Hf6TiMnPd4 (I4mm)
functional: SevenNet-0 (machine-learned potential)
remark: not the ground state
conventional cell volume: 444.3 Å³
number of atoms in the cell: 24

RbAuSe₂O₈ (No. 2)
functional: DFT (r2SCAN)
unit cell volume (Z = 1): 194.0 Å³